DFT results

compound	symmetry	theory	orientation-averaged phonon thermal conductivity at 300 K [W/(m K)]	orientation-averaged phonon thermal conductivity at 300 K for isotopically pure material [W/(m K)]
InAlPAs	Pmm2	PET-OMAD-S (machine-learned potential)	21.32	21.37